We ran revTPSS on Au (Fm-3m, No. 225) and found that its conventional cell volume (4 atoms) is 68.03 Å³.
When AuIrO4 (C2/c, No. 15) is calculated with r2SCAN, the cell volume is 388.8 Å³, the number of atoms in the cell is 24 and the volume per atom is 16.20 Å³.
When PuS (Pm-3m) is calculated with mBEEF, the volume of the conventional unit cell is 40.46 Å³, the number of atoms in the cell is 2 and the volume per atom is 20.23 Å³.
When ordered Cd0.4Zn0.6Se0.4Te0.6 (R3m, No. 160) is calculated with MACE-MPA-0 (machine-learned potential), the unit cell volume (hexagonal axes, 30 atoms) is 896.0 Å³ and the volume per atom is 29.87 Å³.
When Se5SnSr2 (P21212, No. 18) is calculated with BLYP, the cell volume is 1935 Å³ and the number of formula units Z is 8.
When tetragonal Mn2Sb (P4/nmm) is calculated with PET-OMat-S (machine-learned potential), the unit cell volume is 101.1 Å³ and the number of atoms in the cell is 6.
We ran r2SCAN+U+rVV10 on Cl5Cs3Ni (I4/mcm, No. 140) and found that its unit-cell volume (36 atoms) is 1197 Å³.
When BaZnAm2O5 (I4/mcm) is calculated with r2SCAN, the cell volume V is 522.4 Å³, the number of atoms in the cell is 36 and the volume per atom is 14.51 Å³.
When WTi5N3 (P3m1) is calculated with vdW-DF2, the cell volume V is 117.8 Å³ and the number of atoms in the cell is 9.
When Ag2ScInS4 (I-4) is calculated with PBEsol, the conventional cell volume (16 atoms) is 376.4 Å³ and the volume per atom is 23.53 Å³.
When CaPdSr2 (Pnma, No. 62) is calculated with r2SCAN, the volume of the unit cell (Z = 4) is 588.0 Å³.
When Os3Sc14Te8 (P4/mnc, No. 128) is calculated with r2SCAN+rVV10, the unit cell volume is 1183 Å³ and the number of atoms in the cell is 50.
When C1b MnPtSb is calculated with r2SCAN, the volume of the conventional unit cell is 240.2 Å³, the number of formula units Z is 4 and the volume per atom is 20.02 Å³.
When matlockite-type BrFPb is calculated with r2SCAN+rVV10, the conventional cell volume (6 atoms) is 131.8 Å³.
When At6H3LaSc2 (Cm, No. 8) is calculated with PET-MAD-S 1.6+D3(BJ) (machine-learned potential), the unit-cell volume (24 atoms) is 657.2 Å³.
When Mg5PrPt3 (Amm2, No. 38) is calculated with PBEsol, the unit cell volume (18 atoms) is 354.8 Å³.